Formula, Space group, Functional, Result
cubic La2O3, Ia-3, DFT (r2SCAN), one-dimensional rms displacement of La atoms at 0 K 0.032 Å; one-dimensional rms displacement of O atoms at 0 K 0.060 Å
ZrGeSb, P4/nmm, DFT (r2SCAN), one-dimensional rms displacement of Zr atoms at 0 K 0.034 Å; one-dimensional rms displacement of Ge atoms at 0 K 0.040 Å; one-dimensional rms displacement of Sb atoms at 0 K 0.035 Å
Cr2O3, R-3c, r²SCAN+U, one-dimensional rms displacement of Cr atoms at 0 K 0.035 Å; one-dimensional rms displacement of O atoms at 0 K 0.049 Å